Q: What does r2SCAN+rVV10 give for Ag(100) [Fm-3m] on a Ti2AlC(0001) [P63/mmc] substrate, lattice match 2?
A: The W_sep is 3.23 J m⁻², the shortest interatomic distance across the interface is 2.65 Å and the contact potential difference Φ(film) − Φ(substrate) is -0.508 eV.

Task: estimate the r2SCAN meta-GGA result for tetragonal MnPt6Ga [P4/mmm].
Answer: N(EF) including spin-orbit coupling 0.80 per eV per atom

Task: estimate the r2SCAN+rVV10 with HSE06 band edges result for AlInN2(010) [Pmc21] [wurtzite (10-10)] on top of SrGd2O4(101) [Pnma] (remark: 4f levels left out).
Answer: valence band offset Ev(film) − Ev(substrate) 1.68 eV and conduction band offset Ec(film) − Ec(substrate) -0.90 eV

Q: What does r2SCAN meta-GGA give for tetragonal LiPbBiF8 [I-4]?
A: The nearest-neighbour Li–F distance is 1.90 Å, the nearest-neighbour Pb–F distance is 2.10 Å and the nearest-neighbour Bi–F distance is 2.35 Å.

Q: What does r2SCAN meta-GGA give for monoclinic Ti6VGa5 [P2/m]?
A: The magnetic moment per atom is 0.00 μ_B/atom.

Q: What does HSE06 hybrid DFT give for NH4MnBr3 [P63]?
A: The magnitude of the largest Mn magnetic moment within atomic spheres is 4.54 μ_B.

Task: estimate the r2SCAN meta-GGA result for orthorhombic Ni3Pt2Ga8 [Cmmm].
Answer: average QTAIM atomic volume of Ni 13.2 Å3, average QTAIM atomic volume of Pt 22.8 Å3 and average QTAIM atomic volume of Ga 13.9 Å3

Q: What does r2SCAN+rVV10 give for orthorhombic CuVO4 [Imma]?
A: The elastic stiffness constant C11 is 384 GPa, the elastic stiffness constant C12 is 142 GPa, the elastic stiffness constant C13 is 36.1 GPa, the elastic stiffness constant C22 is 374 GPa, the elastic stiffness constant C23 is 22.5 GPa and the elastic stiffness constant C33 is 86.2 GPa.

Q: What does r2SCAN meta-GGA give for Hf2CN [R-3m]?
A: The compression modulus is 264 GPa.

Task: estimate the r2SCAN with HSE06 band edges result for F_{S} in orthorhombic Hg2ZnS3 [Cmc21] (site 4a at 0 0.36 0.85, in the growth that favours it most).
Answer: charge-state +1 formation energy (EF at the VB maximum) -0.23 eV, charge-state 0 formation energy (EF at the VB maximum) 1.02 eV and charge-state -1 formation energy (EF at the VB maximum) 2.39 eV

Task: estimate the r2SCAN with HSE06 band edges result for the a-HfO2/crystalline Ta3TiC4 interface, with 4.5 interfacial O atoms per nm² (remark: a learned potential made the glass; doubtful).
Answer: barrier height ΦBp 2.075 eV

Q: What does HSE06 hybrid DFT give for trigonal YBiO2S [P3m1] (on the lattice of LaBiO2S)?
A: The calculated minimum direct band gap is 3.609 eV.

Task: estimate the HSE06 hybrid DFT result for Sn2WO5 [P21/c].
Answer: calculated minimum direct energy gap 2.91 eV and calculated E_gap with SO coupling 2.83 eV

Task: estimate the MACE-MPA-0 (machine-learned potential) result for orthorhombic W2RuPt [Pmmm].
Answer: ΔEf -0.12 eV/atom

Q: What does HSE06 hybrid DFT give for tetragonal Zr3GeO8 [I-42m] (+1.6% uniaxial strain along [001], other dimensions held)?
A: The calculated bandgap is 5.79 eV.

Task: estimate the r2SCAN meta-GGA result for tetragonal GaAl6BN8 [P-4m2] (+2% biaxial strain in the (001) plane, other dimensions held).
Answer: mean nearest-neighbour distance 1.825 Å, shortest Ga–neighbor distance in the first coordination shell 1.974 Å and maximum distance from Ga to its first-shell neighbors 1.974 Å